DFT results

r2SCAN+rVV10 with HSE06 band edges run on orthorhombic La4Bi2S9 [Pnma, no. 62], substitutional Zr on the La site (ZrLa), site 4c at 0.05 0.25 0.24 finished: charge-state transition level (+1/-1) referenced to the VBM = 1.56 eV, charge-state transition level (+1/-1) under the CBM = 0.15 eV
HSE06 run on triclinic NdMoO4Br [P-1, no. 2], O self-interstitial (O(i)) (remark: further charges may be stable; 4f levels left out) finished: charge-state transition level (0/-2) referenced to the VBM = 1.62 eV, charge-state transition level (0/-2) under the CBM = 1.44 eV